With r²SCAN+rVV10, we obtain for monoclinic PdReCl₆ [#12] a volume of 23.7 Å³/atom.